NbOBr$_2$I [C2/m, #12] / rVV10 / unit cell volume (Z = 4) 558.6 Å³
BaCuSi [P4/nmm, #129] / r2SCAN meta-GGA / unit-cell volume 172.0 Å³ / number of atoms in the cell 6 / volume per atom 28.67 Å³